First-principles data

rhombohedral K3Pm3NpS8 (space group R-3m) by r²SCAN+rVV10 -> hole effective mass m_h* in the (001) plane 14 m0, effective mass of holes in the c direction 9.3 m0
monoclinic Ca2AgSn2 (space group C2/m), Mössbauer signal from 119Sn nuclei by DFT-r2SCAN -> average Mössbauer isomer shift (IS) referenced to CaSnO3 or SnO2 1.92 mm/s
rhombohedral MgInGaO4 (space group R3m), -3% biaxial strain in the (0001) plane by DFT-r2SCAN -> lattice strain perpendicular to the (0001) planes 2.880 %
monoclinic ZrNi3As2 (space group C2/m) by DFT-r2SCAN -> mean Bader atomic volume of zirconium 14.2 Å^3, mean Bader atomic volume of nickel 11.7 Å^3, mean Bader atomic volume of arsenic 17.0 Å^3
triclinic NiSn2 (space group P-1) by DFT-r2SCAN -> interband ε_2 at 3 eV 18, interband ε_2 at 5 eV 6.8
LiCaAs (space group Pnma) by DFT-r2SCAN -> non-SOC r2SCAN band gap 1.55 eV
(1 0 1)-oriented tetragonal In2GeSe surface (space group I-42d), half a layer of In termination above Se, from the bulk band edges by DFT-HSE06 -> surface electron affinity χ 4.59 eV
Ca3Ni2Zn3 (space group Pnma) by DFT-r2SCAN -> formation energy -0.24 eV/atom
film of Sr2Sn(101) [Pnma] on Sr4P2O(001) [I4/mmm] by r²SCAN+rVV10 with HSE06 band edges -> valence-band offset (film minus the substrate) 1.32 eV, conduction-band offset (film minus the substrate) -0.0620 eV
triclinic PdSi3P2 (space group P1) by HSE06+SOC -> ratio of electrical conductivity to relaxation time along the highest-conductivity axis at 300 K without doping 0.0025 ×10¹⁸ per Ω m s, ratio of electrical conductivity to relaxation time along the highest-conductivity axis at 600 K without doping 0.25 ×10¹⁸ per Ω m s, ratio of electrical conductivity to relaxation time along the highest-conductivity axis at 900 K without doping 1.5 ×10¹⁸ per Ω m s, undoped conductivity-to-relaxation-time ratio in the second most conductive principal direction at 300 K 0.0021 ×10¹⁸ per Ω m s, undoped conductivity-to-relaxation-time ratio in the second most conductive principal direction at 600 K 0.21 ×10¹⁸ per Ω m s, undoped conductivity-to-relaxation-time ratio in the second most conductive principal direction at 900 K 1.2 ×10¹⁸ per Ω m s
Chevrel-phase EuMo6Se8 by DFT-r2SCAN -> density ρ 7.04 g/cm3
Rb4CaCd3Cl12 (space group Im-3m) by r²SCAN+rVV10 -> 4p-projected electron count per Rb site in the occupied bands 6.0, centre of gravity of the occupied Rb 4p states with respect to the top of the valence band -8.97 eV, 4d-projected electron count per Cd site in the occupied bands 10, centre of gravity of the occupied Cd 4d states with respect to the top of the valence band -6.70 eV, 3p-projected electron count per Cl site in the occupied bands 5.7, centre of gravity of the occupied Cl 3p states with respect to the top of the valence band -1.39 eV